Mo2EuLiO8 [P2/c]
functional: r²SCAN
electrons per atom (filled shells, Eu 5d): 1.1
band centre from the valence band top (filled shells, Eu 5d): -3.16 eV
electrons per atom (filled shells, Eu 4f): 6.2
band centre from the valence band top (filled shells, Eu 4f): -0.90 eV
electrons per atom (filled shells, Mo 4d): 3.3
band centre from the valence band top (filled shells, Mo 4d): -4.20 eV

Sr2CaAsCl3 [P4/mmm]
functional: r2SCAN+rVV10
mean Bader basin volume (Sr): 19.0 Å³
mean Bader basin volume (Ca): 15.1 Å³
mean Bader basin volume (As): 44.2 Å³
mean Bader basin volume (Cl): 36.7 Å³

NbRhSe2Te2 [Pm], 2D form, 2 layers
functional: r2SCAN+D3(BJ)
cleavage energy: 0.44 J/m²

CaSr5Te6 [C2/m]
functional: r2SCAN+SOC
undoped Seebeck coefficient (best conducting, 900 K): -304 μV/K
undoped Seebeck coefficient (second, 900 K): -297 μV/K
undoped Seebeck coefficient (third, 900 K): -283 μV/K

Fm-3m Au(100) on P4/nmm SmSF(001)
functional: r2SCAN+rVV10
remark: this method failed a lab check: work of separation
work of separation: 0.889 J/m²

orthorhombic copper zinc germanium sulfide
functional: DD-r2SCANH with spin-orbit coupling
excess of the least direct gap over the band gap by DD-r2SCANH: 0.00 eV

GaZn2PN4 [I-4]
functional: r²SCAN
rms displacement along one axis at 0 K (Zn): 0.039 Å
rms displacement along one axis at 0 K (Ga): 0.035 Å
rms displacement along one axis at 0 K (P): 0.036 Å
rms displacement along one axis at 0 K (N): 0.048 Å

Ca6As2PCl3 [C2/m]
functional: r2SCAN+rVV10
energy above hull: 29 meV/atom
cohesive energy: 4.19 eV/atom
density: 2.83 g/cm³